DFT results

Formula & Symmetry & System & Theory & Remark & Result \\
\hline
C15H24N2O4 & No. 1 & - & r2SCAN+rVV10 & - & elastic constant (C44) 4.2 GPa; elastic constant (C55) 4.2 GPa; elastic constant (C66) 8.1 GPa; elastic constant (C14) -1.3 GPa; elastic constant (C15) 0.3 GPa; elastic constant (C16) 2.9 GPa \\
ordered Cs0.5Rb0.5Te & No. 26 & -2% biaxial strain parallel to (001) & DD-r2SCANH & - & theoretical band gap 2.24 eV \\
intermetallic EuCu & No. 221 & - & r2SCAN & - & bulk modulus 42 GPa \\
Ag3PSe4 & No. 31 & - & r2SCAN & - & isochoric specific heat at 298 K 0.281 J/(g K) \\
NaBa4Sb3O12 & No. 229 & Na-on-Sb antisite, at the chemical potential limit most favorable to the defect & r2SCAN with HSE06 band edges & - & formation energy with Fermi level at valence band top (charge -1) 6.16 eV; formation energy with Fermi level at valence band top (charge -2) 7.58 eV; formation energy with Fermi level at valence band top (charge -3) 10.04 eV; formation energy with Fermi level at valence band top (charge -4) 12.89 eV \\
Sc2FePtC & P4/mmm & - & r2SCAN & metallic, and in good metals electrons carry most of the heat & bulk over shear modulus 1.93; longitudinal sound speed 5.50 km/s; transverse sound speed 3.04 km/s; mean sound speed 3.39 km/s; Debye temperature 409 K; minimum lattice thermal conductivity 1.1 W/(m K) \\
Rb2CePmSe4 & P2/m & - & r2SCAN+rVV10 & - & electrons per atom (filled shells, Rb 4p) 6.0; band centre from the valence band top (filled shells, Rb 4p) -11.67 eV; electrons per atom (filled shells, Ce 5d) 1.7; electrons per atom (filled shells, Ce 4f) 1.2; band centre from the valence band top (filled shells, Ce 4f) -0.20 eV; electrons per atom (filled shells, Pm 5d) 1.8 \\
lithium ruthenium carbide LiRu3C & No. 221 & - & r2SCAN & - & Poisson's ratio (Hill average) 0.307; longitudinal speed of sound in a polycrystal 6.451 km/s; transverse speed of sound in a polycrystal 3.401 km/s; elastic Debye temperature 485.4 K \\
zirconium rhodium germanide ZrRhGe & No. 189 & - & r2SCAN & - & quadrupole coupling size (Ge) 15.5 MHz; highest NQR line (Ge) 2.49 MHz \\
scandium hafnium beryllium germanide ScHf3Be4Ge4 & No. 164 & - & r2SCAN & - & resistivity at 300 K of a square wire 8 nm wide in r2SCAN 37.4 μΩ cm \\
silver copper indium selenide AgCuIn2Se4 & No. 121 & - & r2SCAN+rVV10 & - & electrons per atom (filled shells, In 5p) 1.5; electrons per atom (filled shells, Se 4p) 4.7; band centre from the Fermi level (filled shells, Se 4p) -3.42 eV \\
intermetallic V2RhPt5 & No. 38 & - & r2SCAN & - & shear modulus 88.6 GPa; Young's modulus 238 GPa; Poisson ratio 0.35; density 16.9 g/cm³; hydrostatic bulk modulus 258 GPa; universal anisotropy index 0.33 \\